PbF₃ in No. 225
functional: SCAN+rVV10
cell volume: 718.1 Å³
number of formula units Z: 8
volume per atom: 22.44 Å³

Cr₂NiRb₂Te₄ in No. 69
functional: r2SCAN+rVV10
unit cell volume: 1122 Å³
number of atoms in the cell: 36
volume per atom: 31.18 Å³

ScInN₂ in No. 123
functional: MACE-MPA-0 (machine-learned potential)
unit cell volume (4 atoms): 49.01 Å³

InNiPdSc in No. 216
functional: DFT-LDA
cell volume (16 atoms): 248.5 Å³

InB₄N₅ in No. 160
functional: r²SCAN
cell volume (hexagonal axes): 229.1 Å³
number of atoms in the cell: 30

γ-copper monobromide
functional: DFT-LDA
volume of the unit cell: 166.8 Å³
number of formula units Z: 4

ZnAuGe in No. 216
functional: AM05
cell volume: 221.5 Å³
number of atoms in the cell: 12
volume per atom: 18.46 Å³

PdRh₂Ti₃ in No. 123
functional: r²SCAN
volume of the unit cell (Z = 1): 89.99 Å³